Simulation summary

Task: estimate the diffusion Monte Carlo on cohesion (with LDA's fixed nodes) result for orthorhombic Sr₂BN₂F (space group Pnma, no. 62).
Answer: diffusion Monte Carlo cohesive energy 5.31 eV atom⁻¹